Computed values

Formula & Symmetry & Functional & Result \\
\hline
Si₂GeO₆ & C2, #5 & MACE-MPA-0 (machine-learned potential) & unit cell volume (18 atoms) 244.9 Å³ \\
In3AsSb2 & P3m1 & DFT-HSE06 & unit cell volume 197.2 Å³; number of formula units Z 1 \\
C₄H₁₀N₄O₂ & P2₁/c, #14 & r²SCAN+D3(BJ) & unit cell volume 312.4 Å³; number of atoms in the cell 40 \\
In₂PSb & I4̄2d, #122 & DFT-HSE06 & unit cell volume 479.3 Å³; number of formula units Z 4 \\